Task: estimate the r²SCAN result for a boron–calcium defect pair (B_Ga–Ca_Ga) in gallium(III) nitride (GaN).
Answer: binding energy of the complex (B_Ga⁰ + Ca_Ga⁰ -> (B_Ga–Ca_Ga)⁰, > 0 is attractive) 0.78 eV and binding energy of the complex (B_Ga⁰ + Ca_Ga⁻¹ -> (B_Ga–Ca_Ga)⁻¹, > 0 is attractive) 0.40 eV